First-principles data

We ran r2SCAN meta-GGA on Ca3As2O6 (P21/c) and found that its magnetic moment is 0.00 μB per formula unit.